Calculated properties

Within r2SCAN, Zr2AgAl (Pmmm) is found to have a cell volume per atom of 19 Å³ per atom.